Calculated properties

TiSn7O16 in Immm was studied in r2SCAN, where its distance to the next valence band equals 0.50 eV.
Ru5Al in P-62m was studied in HSE12s, where its theoretical band gap equals 0.0 eV.
the ZrO2(100) [Pca21]/CaSb2O6(10-12) [P-31m] interface was studied in r²SCAN+rVV10 with HSE06 band edges, where its valence offset (film less substrate) equals 0.621 eV and its conduction offset (film less substrate) equals 1.32 eV.
A Ge-on-P substitution (8-fold site) in monoclinic Sr3Cd2P4 in C2/m, no. 12 (1 in 16) was studied in HSE06 (remark: doubtful), where its net spin moment of the cell equals 0.500 μB and its largest spin moment on one atom equals 0.053 μB.